Calculated properties

RbMnScF6 in P312 / r2SCAN+U / electron density-of-states effective mass 0.43 m_e / effective density of states in the conduction band at 300 K 7e+18 cm^-3 / energy of the next same-spin conduction band above the lowest conduction band 0.42 eV / energy of the opposite-spin conduction band minimum above the CBM 0.36 eV / effective hole mass 32 m_e / hole DOS mass m_dh 18 m_e
C12H9BrN2O in P-1 / r2SCAN+rVV10 / E_f -0.07 eV per atom
Ti3W2C4N in P63mc, (10-10) slab / RPBE (remark: on (10−10), next to W) / activation barrier E_a for N2(ads) dissociation calculated with the RPBE functional 0.62 eV / transition-state energy E_TS for dissociative adsorption of N2 with the RPBE functional -0.27 eV / RPBE dissociative adsorption energy of N2 (adjacent fragments) -1.35 eV
YScIn2 in Cmmm / r²SCAN / cell volume per atom 24.4 Å³/atom
BaGe3O4 in P-62c, +1.6% isotropic strain within the (10-10) plane / evGW@r2SCAN / calculated E_g^dir 3.820 eV
K2TcI4Cl2 in C2/m / r2SCAN+rVV10 / separation of the two highest valence bands in the VBM spin channel 0.31 eV
Cs2KMnF6 in I4/mmm / r2SCAN+U / net spin moment 0.40 μB/atom
Ca6ZrO8 in Fm-3m, electrons / HSE06+SOC / absolute Seebeck coefficient S(T = 600 K) at doping level N = 1e+18 cm⁻³ -650 μV/K / absolute Seebeck coefficient S(T = 600 K) at doping level N = 1e+19 cm⁻³ -452 μV/K / absolute Seebeck coefficient S(T = 600 K) at doping level N = 1e+20 cm⁻³ -258 μV/K / absolute Seebeck coefficient S(T = 600 K) at doping level N = 1e+21 cm⁻³ -95 μV/K